With DFT-r2SCAN, we obtain for rubidium lithium telluride (RbLiTe) [#129] (remark: doubtful) a hole mass (harmonic mean over directions) of 0.835 m_e.

With SCAN+rVV10, we obtain for titanium rhodium arsenide (TiRhAs) [#216] a hole mass (harmonic mean over directions) of 0.538 m_e.

With DFT (LDA), we obtain for SrGeSO<sub>6</sub> [#149] (remark: doubtful) a hole mass (harmonic mean over directions) of 4.914 m_e.

With rMGGAC, we obtain for As<sub>2</sub>OSe<sub>2</sub> [#4] a hole mass (harmonic mean over directions) of 0.301 m_e.

Calculations on Al<sub>2</sub>GaSbAs<sub>2</sub> [#1] with DFT (LDA) yield a hole mass (harmonic mean over directions) of 0.183 m_e and an energy of mixing from Al2GaSb3 and Al2GaAs3 in the R3 structure of 14.38 meV/atom.

With DFT (LDA), we obtain for Ag<sub>2</sub>CdSiS<sub>3</sub>Te [#8] a hole mass (harmonic mean over directions) of 0.777 m_e.

With DFT-r2SCAN, we obtain for SiGeO<sub>4</sub> [#17] (2/2 superlattice) (remark: doubtful) a hole mass (harmonic mean over directions) of 3.478 m_e.

With DFT-PBEsol, we obtain for BaSrGe2Se4 [P2/m] (remark: doubtful) a hole mass (harmonic mean over directions) of 0.559 m_e.

Calculations on rocksalt ZnO (ε_[111] = -1%, uniaxial) with HSEsol (remark: doubtful) yield a hole mass (harmonic mean over directions) of 0.730 m_e. Experimentally, unstrained ZnO (wurtzite, P63mc) has a hole mass of 0.59 m_e.

Calculations on strontium palladium chloride (SrPdCl<sub>6</sub>) [#166] with GLLB-SC yield a hole mass (harmonic mean over directions) of 2.394 m_e.

With optB88-vdW, we obtain for C6H7N3O3 [P21/c] (remark: doubtful) a hole mass (harmonic mean over directions) of 5.200 m_e.

Calculations on rubidium magnesium iodide (Rb<sub>2</sub>MgI<sub>4</sub>) [#139] with TASK yield a hole mass (harmonic mean over directions) of 1.730 m_e.